{"compound": "AuPdSb₂", "space_group": "P3̄m1, No. 164", "system": "under 4 GPa", "method": "r2SCAN", "density of states within about 0.2 eV of the Fermi level [states/eV per atom]": 0.384, "mean Fermi velocity [10⁵ m/s]": 8.118}
{"compound": "ZnBe₂Ni₄", "space_group": "I4mm, No. 107", "method": "PBEsol", "volume [Å³/atom]": 9.7}
{"compound": "LuCuI4", "space_group": "Pc", "system": "(010) surface", "method": "r2SCAN", "surface ionization energy [eV]": 6.04}
{"compound": "C₁₂H₁₆Cl₄N₂O₆Pt", "space_group": "P1̄, No. 2", "system": "under 8 GPa", "method": "PET-MAD-S 1.6+D3(BJ) (machine-learned potential)", "lowest optical phonon at the zone centre (negative if imaginary) [cm⁻¹]": 78.49}